DFT results

Within r²SCAN+rVV10, the NiAs(10-10)/Pt2Ge(10-10) interface is found to have an interface separation energy of 2.16 J m⁻², a minimum distance across the interface d_min of 2.41 Å and a junction contact potential of 0.01 eV.